r²SCAN gives a statistically disordered mixed crystal of ScxCr1−xN (x = 0.5) (Fm-3m, no. 225) a mixing energy of 27.3 meV/atom, an interaction parameter of 0.219 eV per shared site, a net spin moment of 0.00 μB/atom, a density of 5.14 g/cm³ and a volume above Vegard's law of 0.1 %.

r²SCAN gives a statistically disordered mixed crystal of IrAs2.25Sb0.75 (Im-3, no. 204) a mixing energy of 49.0 meV/atom, an interaction parameter of 0.349 eV per shared site, a density of 9.03 g/cm³ and a volume above Vegard's law of 0.4 %.

r²SCAN gives a statistically disordered mixed crystal of RhIn1−xMnx (x = 0.25) (Pm-3m, no. 221) a mixing energy of -33.8 meV/atom, an interaction parameter of -0.360 eV per shared site, a density of 10.6 g/cm³ and a volume above Vegard's law of 0.5 %.

r²SCAN+rVV10 gives a random alloy of BaAgP0.233Sb0.767 (P63/mmc) a mixing energy of 13.6 meV/atom, an interaction parameter of 0.228 eV per shared site, a density of 6.40 g/cm³ and a volume above Vegard's law of 0.4 %.